Computed values

formula & symmetry & system & functional & result \\
\hline
LaHg$_2$ & - & (11$\bar{2}$0)-oriented film, with a thickness of about 8 Å & PBEsol & cell parameter a 3.486 Å; lattice constant b 8.675 Å; average nearest-neighbour interatomic distance 3.062 Å; distance between the outermost atomic planes 5.322 Å \\
MnFeCoNi & I$\bar{4}$m2 & pressure: 6 GPa & PBEsol & cell parameter a 3.430 Å; unit-cell parameter c 6.874 Å; density ρ 9.382 g/cm³; average nearest-neighbour interatomic distance 2.425 Å; distance from manganese to the closest atom in its first coordination shell 2.425 Å; longest Mn–neighbour distance in the first coordination sphere 2.428 Å \\